Simulation summary

PET-OMat-S (machine-learned potential) gives Ti3Ru3Ni2Al2 (space group Amm2, #38) a conventional cell volume of 274.8 Å³, a number of formula units Z of 2 and a volume per atom of 13.74 Å³. PBEsol predicts that Sr3SbCl3 (space group Pm-3m, #221) has a unit cell volume (Z = 1) of 239.4 Å³. MS-B86bl gives TiAuZnGa (space group Pmmm, #47) a cell volume of 62.54 Å³ and a number of atoms in the cell of 4. r2SCAN+rVV10 predicts that Gd2Hf2O7 (space group Fd-3m) has a unit-cell volume (88 atoms) of 1160 Å³ and a volume per atom of 13.18 Å³. r²SCAN predicts that NaCrSe2 (space group R-3m, #166) has a volume of the conventional unit cell (hexagonal axes, 12 atoms) of 248.6 Å³ and a volume per atom of 20.72 Å³. r2SCAN+U gives FeOF (space group Imma, #74) a conventional cell volume of 307.4 Å³ and a number of atoms in the cell of 12. rVV10 predicts that PdTeO3 (space group P2_1/m, #11) has a conventional cell volume (Z = 2) of 156.7 Å³ and a volume per atom of 15.67 Å³. HSE06 gives Cu2InGaSe4 (space group I-4, #82) a cell volume V of 413.1 Å³, a number of atoms in the cell of 16 and a volume per atom of 25.82 Å³. r²SCAN predicts that Mg3SeS2 (space group Pm) has a cell volume (12 atoms) of 284.8 Å³ and a volume per atom of 23.73 Å³. MACE-MPA-0 (machine-learned potential) gives Ga2Al2P3As (space group R3m) a volume of the unit cell (hexagonal axes, 24 atoms) of 513.5 Å³ and a volume per atom of 21.40 Å³. r²SCAN predicts that Ta5Ga2C3 (space group R-3m) has a unit-cell volume (hexagonal axes) of 405.9 Å³ and a number of atoms in the cell of 30. PBE gives Mo3CS3 (space group P63/m) a volume of the unit cell of 225.8 Å³, a number of atoms in the cell of 14 and a volume per atom of 16.13 Å³. PBE+D3 gives CuInS2 (space group P3m1) a unit cell volume of 85.46 Å³ and a number of atoms in the cell of 4. WC predicts that ScAl2N3 (space group I-4m2, #119) has a unit cell volume (Z = 2) of 140.8 Å³. r²SCAN predicts that Zr2Pd (space group C2/m, #12) has a unit cell volume of 120.1 Å³ and a number of formula units Z of 2. PBEsol predicts that GaAl2BP4 (space group P3m1, #156) has a unit cell volume of 144.9 Å³ and a number of formula units Z of 1.